Calculated properties

MnPaO5 [C2/c]; r2SCAN; unit cell volume (28 atoms): 356.2 Å³
Rb2S3 [Cmc21]; r2SCAN; volume of the conventional unit cell: 613.3 Å³; number of atoms in the cell: 20
Sc6IrSb2 [P-62m]; PBE; unit cell volume: 202.4 Å³; number of formula units Z: 1
L10 NiCu [P4/mmm]; PBEsol; volume of the unit cell (Z = 1): 21.54 Å³
PbGe$_5$ [#119]; revTPSS; cell volume: 312.4 Å³; number of formula units Z: 2
CsPbBr3 [Cmcm]; HSEsol; unit cell volume (20 atoms): 791.8 Å³
wurtzite GaN [P63mc]; PBE; cell volume: 47.00 Å³; number of atoms in the cell: 4
MoAl$_5$ [#12]; r2SCAN; conventional cell volume: 184.4 Å³; number of atoms in the cell: 12
cubic CaF$_2$; PBEsol+D3(BJ); unit-cell volume: 155.8 Å³; number of atoms in the cell: 12
tetragonal Tb$_2$Ge$_2$O$_7$; r2SCAN; unit cell volume: 581.7 Å³; number of formula units Z: 4
VMoN$_2$ [#164]; r2SCAN; unit-cell volume: 37.10 Å³; number of formula units Z: 1; volume per atom: 9.274 Å³
In$_2$Si$_2$TeS$_5$ [#8]; BEEF-vdW; cell volume V: 513.7 Å³; number of atoms in the cell: 20; volume per atom: 25.68 Å³